{"compound": "Rb3 Sb7", "space_group": "P63", "method": "DFT-r2SCAN", "net moment [μB/formula unit]": 0.00}
{"compound": "WCd11As24", "space_group": "C222", "method": "r²SCAN+rVV10", "remark": "the magnetic order is undecided", "net moment [μB/formula unit]": 2.01}
{"compound": "C2 La2 Li1 O12 V3", "space_group": "P-1", "method": "DFT-r2SCAN", "remark": "the magnetic order is undecided", "net moment [μB/formula unit]": 2.0}
{"compound": "Ag26 F27 Sr1", "space_group": "Fm-3m", "method": "DFT-r2SCAN", "net moment [μB/formula unit]": 0.00}
{"compound": "Sc5 Sn1", "space_group": "Cmmm", "method": "DFT-r2SCAN", "remark": "the magnetic order is undecided", "net moment [μB/formula unit]": 2.80}
{"compound": "CoNbF6", "space_group": "P42/mcm", "method": "DFT-r2SCAN", "remark": "another spin order may be lower", "net moment [μB/formula unit]": 4.0}
{"compound": "O3 Ra1 Si1", "space_group": "P212121", "method": "DFT-r2SCAN", "net moment [μB/formula unit]": 0.00}
{"compound": "cubic europium titanate", "method": "LDA (VWN)", "remark": "other calculations of this phase find no net moment", "net moment [μB/formula unit]": 6.84}
{"compound": "K3 Pt2 Rb1 Te4", "space_group": "Pmmn", "method": "r²SCAN+rVV10", "net moment [μB/formula unit]": 0.00}
{"compound": "La1 Rh1 Se3", "space_group": "Pnma", "method": "r²SCAN+rVV10", "net moment [μB/formula unit]": 0.00}
{"compound": "Re(NH3)2O(OH)2·2H2O", "space_group": "P-1", "method": "HSE06+D3", "remark": "the magnetic order is undecided", "net moment [μB/formula unit]": 1.0}
{"compound": "Ag1 Mn1 O2", "space_group": "P-1", "method": "DFT-r2SCAN", "net moment [μB/formula unit]": 0.00}
{"compound": "indium oxyhydroxide", "space_group": "Pmn21", "method": "r²SCAN+rVV10", "net moment [μB/formula unit]": 0.00}
{"compound": "LaTb4S6", "space_group": "Cmcm", "method": "DFT-r2SCAN", "remark": "4f moments left out", "net moment [μB/formula unit]": 0.00}
{"compound": "Pb2TiO6", "space_group": "Pbcn", "method": "r²SCAN+rVV10", "net moment [μB/formula unit]": 0.00}
{"compound": "Ba2 Cl6 Zn1", "space_group": "Fm-3m", "method": "r²SCAN+rVV10", "net moment [μB/formula unit]": 0.00}
{"compound": "Al1 N2 Sc1", "space_group": "P3m1", "method": "r²SCAN+rVV10", "net moment [μB/formula unit]": 0.00}
{"compound": "Co1 Fe1 Se1", "space_group": "P-3m1", "method": "DFT (LDA)", "remark": "another spin order may be lower", "net moment [μB/formula unit]": 2.91}
{"compound": "Au1 H3 Mg3 Pd2", "space_group": "P-4m2", "method": "DFT-r2SCAN", "net moment [μB/formula unit]": 0.00}
{"compound": "Cl5 Cs1 K1 Ni1", "space_group": "Imm2", "method": "r²SCAN+rVV10", "remark": "another spin order may be lower", "net moment [μB/formula unit]": 1.00}
{"compound": "1T-chromium disulfide", "method": "DFT-r2SCAN", "net moment [μB/formula unit]": 2.14}
{"compound": "Sc2CrAu9", "space_group": "P4/mmm", "method": "DFT-r2SCAN", "remark": "another spin order may be lower", "net moment [μB/formula unit]": 4.74}
{"compound": "V3Re5B4", "space_group": "Pm", "method": "DFT-r2SCAN", "net moment [μB/formula unit]": 0.00}
{"compound": "Ba7 O16 Pb1", "space_group": "I4/mmm", "method": "DFT-HSE06", "net moment [μB/formula unit]": 0.00}